[r²SCAN+rVV10] BaHgSe2 (Pmc21): unit cell volume = 496.2 Å³, number of atoms in the cell = 16, volume per atom = 31.01 Å³
[DFT-r2SCAN] Zn2RhNi3Nb2 (Pn-3m): cell volume (16 atoms) = 215.4 Å³